Computed values

Br<sub>12</sub>Cs<sub>4</sub>Mn<sub>3</sub>Tl [Im-3m]
functional: HSE06
calculated bandgap energy: 0.53 eV

CdGaInSe<sub>2</sub>Te<sub>2</sub> [C2], under an applied pressure of 4 GPa
functional: HSE06
calculated bandgap energy: 1.91 eV